DFT results

* Co₃SiV₂ (space group P6₃/mmc, no. 194): r2SCAN real part of the dielectric function at 633 nm 5.2, imaginary relative permittivity (2nk) at 633 nm 29
* Ir₄Sn₄Y₃ (space group Immm, no. 71): r2SCAN real part of the dielectric function at 633 nm 1.9, imaginary relative permittivity (2nk) at 633 nm 13
* BePTa₂ (space group P2₁/m, no. 11): r2SCAN real part of the dielectric function at 633 nm 3.2, imaginary relative permittivity (2nk) at 633 nm 20
* Sr3Si5 (space group Fdd2): r2SCAN real part of the dielectric function at 633 nm 5.7, imaginary relative permittivity (2nk) at 633 nm 12